DFT results

Task: estimate the r2SCAN+rVV10 result for Ba4SiAs4 (space group P42/nmc, No. 137).
Answer: field gradient Vzz (As) 19.3 ×10²¹ V/m², field gradient's asymmetry (As) 0.32, quadrupole coupling size (As) 145 MHz and highest NQR line (As) 73.9 MHz

Q: What does r2SCAN+U give for AcNiIrO6 (space group P312, No. 149)?
A: The field gradient Vzz (O) is -7.05 ×10²¹ V/m², the field gradient's asymmetry (O) is 0.71, the quadrupole coupling size (O) is 4.36 MHz and the highest NQR line (O) is 1.21 MHz.

Q: What does r2SCAN+rVV10 give for C9H11IO3 (space group P-1, No. 2)?
A: The field gradient Vzz (I) is 108 ×10²¹ V/m², the field gradient's asymmetry (I) is 0.03, the quadrupole coupling size (I) is 1803 MHz and the highest NQR line (I) is 541 MHz.

Q: What does r2SCAN+rVV10 give for NaAg2OsBr8 (space group P2/m)?
A: The field gradient Vzz (Na) is -0.58 ×10²¹ V/m², the field gradient's asymmetry (Na) is 0.97, the quadrupole coupling size (Na) is 1.45 MHz and the highest NQR line (Na) is 0.831 MHz.

Task: estimate the DFT-r2SCAN result for NbIr7 (space group Fm-3m, No. 225).
Answer: field gradient Vzz (Nb) 0.00 ×10²¹ V/m²

Q: What does DFT-r2SCAN give for K4Sr(CN2)3 (space group Im-3m, No. 229)?
A: The field gradient Vzz (K) is 0.36 ×10²¹ V/m², the field gradient's asymmetry (K) is 0.00, the quadrupole coupling size (K) is 0.528 MHz, the highest NQR line (K) is 0.264 MHz, the field gradient Vzz (Sr) is 0.00 ×10²¹ V/m² and the field gradient Vzz (C) is -3.84 ×10²¹ V/m².

Q: What does DFT-r2SCAN give for anatase-type tin(IV) oxide?
A: The field gradient Vzz (Sn) is -2.06 ×10²¹ V/m², the field gradient's asymmetry (Sn) is 0.00, the field gradient Vzz (O) is -9.65 ×10²¹ V/m², the field gradient's asymmetry (O) is 0.37, the quadrupole coupling size (O) is 5.97 MHz and the highest NQR line (O) is 1.75 MHz.

Task: estimate the r2SCAN+rVV10 result for In5Bi2Te (space group Cm, No. 8).
Answer: field gradient Vzz (Bi) 23.2 ×10²¹ V/m², field gradient's asymmetry (Bi) 0.64, quadrupole coupling size (Bi) 236 MHz, highest NQR line (Bi) 38.0 MHz, field gradient Vzz (Te) -5.74 ×10²¹ V/m² and field gradient's asymmetry (Te) 0.18

Q: What does DFT-r2SCAN give for Pd5Cu5B2 (space group F-43m)?
A: The field gradient Vzz (B) is -0.62 ×10²¹ V/m², the field gradient's asymmetry (B) is 0.00, the quadrupole coupling size (B) is 0.610 MHz and the highest NQR line (B) is 0.305 MHz.

Task: estimate the r2SCAN+rVV10 result for RbNa2Au3As2 (space group R-3m).
Answer: field gradient Vzz (Rb) -2.01 ×10²¹ V/m², field gradient's asymmetry (Rb) 0.00, quadrupole coupling size (Rb) 6.50 MHz, highest NQR line (Rb) 3.25 MHz, field gradient Vzz (Na) 0.122 ×10²¹ V/m² and field gradient's asymmetry (Na) 0.00

Task: estimate the r2SCAN+rVV10 result for Ca6Bi3O (space group Cmc21, No. 36).
Answer: field gradient Vzz (O) -0.66 ×10²¹ V/m², field gradient's asymmetry (O) 0.44, quadrupole coupling size (O) 0.406 MHz and highest NQR line (O) 0.118 MHz

Task: estimate the r2SCAN+rVV10 result for Sr8Bi3AsI4 (space group R-3m).
Answer: field gradient Vzz (Bi) 12.8 ×10²¹ V/m², field gradient's asymmetry (Bi) 0.61, quadrupole coupling size (Bi) 131 MHz, highest NQR line (Bi) 21.1 MHz, field gradient Vzz (As) 4.13 ×10²¹ V/m² and field gradient's asymmetry (As) 0.00